Compound; Space group; Theory; Depth of absorption at 30.4 nm by TDDFT [nm]; Depth of absorption at 58.4 nm by TDDFT [nm]; Reflectance at 30.4 nm by TDDFT [%]; Reflectance at 58.4 nm by TDDFT [%]
hexagonal Tc; P6_3/mmc; r2SCAN; 14.6; 4.1; 0.73; 42.2